DFT results

| compound | symmetry | theory | result |
|---|---|---|---|
| Al2Te3 | I4_1md | r2SCAN meta-GGA | cell volume (Z = 4) 718.2 Å³ |
| Ca2Ni11PdV2 | I4/mmm | DFT (PBEsol) | cell volume 395.4 Å³; number of atoms in the cell 32 |
| GdAgTe2 | P-421m | HSE06 hybrid DFT | cell volume (Z = 2) 244.5 Å³; volume per atom 30.56 Å³ |
| Th5Si4 | Pnma | r2SCAN meta-GGA | cell volume (36 atoms) 932.0 Å³; volume per atom 25.89 Å³ |
| Co4HfZrSi4 | Cmmm | DFT (PBEsol) | cell volume 261.1 Å³; number of formula units Z 2; volume per atom 13.06 Å³ |
| MnNaO4 | Cmcm | DFT (PBE) | cell volume 397.7 Å³; number of formula units Z 4 |
| Nb3Se4 | P6_3/m | r2SCAN meta-GGA | cell volume 308.3 Å³; number of formula units Z 2; volume per atom 22.02 Å³ |
| CsCl-type AgLa | Pm-3m | PET-OMat (a learned potential that was trained on PBE), at its own relaxed structure and not DFT's | cell volume 56.38 Å³; number of atoms in the cell 2; volume per atom 28.19 Å³ |
| AsBaCa2P | P4mm | HSE06 hybrid DFT | cell volume (5 atoms) 181.8 Å³ |
| LiCuRhF6 | C2/c | r2SCAN meta-GGA | cell volume 388.4 Å³; number of formula units Z 4; volume per atom 10.79 Å³ |
| CrLuSe3 | R3c | r2SCAN+rVV10 | cell volume (hexagonal axes) 692.1 Å³; number of atoms in the cell 30 |
| CN3Nb4 | Pm-3m | r2SCAN meta-GGA | cell volume 86.88 Å³; number of atoms in the cell 8; volume per atom 10.86 Å³ |